r2SCAN meta-GGA predicts that Rh2Al5 (space group P63/mmc, #194) has an αV/3 at 1000 K of 9.6 ppm/°C and an αV/3 at 1300 K of 9.7 ppm/°C.